{"compound": "tetragonal La3Ni2B2N3", "space_group": "No. 139", "system": "point defect Va_Ni⁰, Ni-rich", "method": "r²SCAN", "unrelaxed formation energy [eV]": 1.79, "change of net moment [μB]": 0.0}
{"compound": "rhombohedral Ba3FeUSe6", "space_group": "No. 167", "method": "r2SCAN+rVV10", "elastic constant (C11) [GPa]": 83.8, "elastic constant (C12) [GPa]": 31.5, "elastic constant (C13) [GPa]": 28.8, "elastic constant (C33) [GPa]": 111, "elastic constant (C44) [GPa]": 27.4, "elastic constant (C14) [GPa]": 1.6}
{"compound": "BeIn2SnAs2P2", "space_group": "C2", "method": "PET-OMat-S (machine-learned potential)", "lowest optical phonon at the zone centre (negative if imaginary) [cm⁻¹]": 68.86}
{"compound": "tetragonal Hf4ZnGe", "space_group": "No. 124", "method": "r²SCAN", "absorption of a small sphere in water (400 to 700 nm) [μm²/μm³]": 16, "absorption of a small sphere in water (700 to 1350 nm) [μm²/μm³]": 6.2}
{"compound": "ZnAu2O4", "space_group": "I41/amd", "system": "at 600 K", "method": "r²SCAN", "median speed (heat carriers along the worst direction) [km/s]": 1.1, "median lifetime (heat carriers along the worst direction) [ps]": 11}
{"compound": "Fe3GaGe2", "space_group": "P6/mmm", "method": "r²SCAN", "bulk modulus [GPa]": 128}
{"compound": "Ba2Ag2SbP", "space_group": "P-6m2", "system": "at 600 K", "method": "r2SCAN+rVV10", "remark": "These force constants put the top of the spectrum at 240 cm⁻¹, where frozen waves give 228, so the fit is doubtful", "lattice thermal conductivity within one 100 nm grain (a) [W/(m K)]": 0.84, "lattice thermal conductivity within one 100 nm grain (b) [W/(m K)]": 0.84, "lattice thermal conductivity within one 100 nm grain (c) [W/(m K)]": 0.64}
{"compound": "InAs/Al0.3125Ga0.6875P0.0625Sb0.9375 heterostructure, strained to GaSb (001)", "method": "HSE06 with spin–orbit coupling", "electron barrier from the first layer into the second [eV]": 1.128, "hole barrier from the first layer into the second [eV]": -0.422, "theoretical first layer's gap [eV]": 0.263, "theoretical second layer's gap [eV]": 0.968}
{"compound": "monoclinic NH4Ni(HCO2)Cl2", "space_group": "No. 15", "method": "r2SCAN+U+rVV10", "bulk modulus [GPa]": 28}
{"compound": "BaBi2B4O10", "space_group": "P21/c", "system": "K on Ba's site", "method": "DD-RSH-CAM", "remark": "further charges may be stable", "transition level above valence band (0/-1) [eV]": 1.07, "transition level below conduction band (0/-1) [eV]": 4.81}
{"compound": "Ba3Si2As4", "space_group": "C2/c", "system": "As vacancy, site 8f at 0.24 0.43 0.25, in the growth that favours it most", "method": "r2SCAN+rVV10 with HSE06 band edges", "remark": "further charges may be stable", "formation energy with Fermi level in mid gap [eV]": 1.68}
{"compound": "monoclinic K2Ag2PaSe4", "space_group": "No. 12", "method": "r2SCAN+rVV10", "field gradient Vzz (K) [×10²¹ V/m²]": -0.55, "field gradient's asymmetry (K)": 0.09, "quadrupole coupling size (K) [MHz]": 0.799, "highest NQR line (K) [MHz]": 0.400, "field gradient Vzz (Ag) [×10²¹ V/m²]": -1.17, "field gradient's asymmetry (Ag)": 0.89}
{"compound": "tetragonal HfPd9In2", "space_group": "No. 123", "method": "r²SCAN", "remark": "metallic, and in good metals electrons carry most of the heat", "bulk over shear modulus": 2.94, "longitudinal sound speed [km/s]": 4.54, "transverse sound speed [km/s]": 2.20, "mean sound speed [km/s]": 2.47, "Debye temperature [K]": 292, "minimum lattice thermal conductivity [W/(m K)]": 0.78}
{"compound": "amorphous La–Al–O (20 at.% La, 20 at.% Al and 60 at.% O)", "system": "point defect Hf_La, mean over sites", "method": "HSE06", "remark": "this method failed its lab check; a learned potential made the glass", "transition level above valence band (+1/0) [eV]": 4.61, "transition level below conduction band (+1/0) [eV]": 0.66, "transition level above valence band (0/-1) [eV]": 4.79, "transition level below conduction band (0/-1) [eV]": 0.48, "transition level above valence band (+1/-1) [eV]": 4.70, "transition level below conduction band (+1/-1) [eV]": 0.57}
{"compound": "BaBiSbO6", "space_group": "P-31c", "system": "N on O's site", "method": "r2SCAN with HSE06 band edges", "transition level above valence band (+3/+2) [eV]": 0.66, "transition level below conduction band (+3/+2) [eV]": 2.70, "transition level above valence band (+2/+1) [eV]": 1.50, "transition level below conduction band (+2/+1) [eV]": 1.86, "transition level above valence band (+1/0) [eV]": 2.14, "transition level below conduction band (+1/0) [eV]": 1.21}
{"compound": "tetragonal NaZn2GaTe4", "space_group": "No. 121", "method": "strained cells' stresses (r2SCAN)", "longitudinal modulus, as AMSET was given it [GPa]": 54}